DFT results

crystal & symmetry & functional & net spin moment [μB per atom] \\
\hline
potassium rhodium fluoride (KRhF$_{6}$) & No. 166 & r2SCAN & 0.0 \\